compound & space group & case & method & surface electron affinity χ [eV] \\
\hline
BaAgSeF & P4/nmm & (101) surface, ending in Ba over AgF, from the bulk band edges & r²SCAN & 1.32 \\
Ca2Ge7O16 & P-4b2 & (100) surface, O termination above O and Ge, from the bulk band edges & r²SCAN & 4.27 \\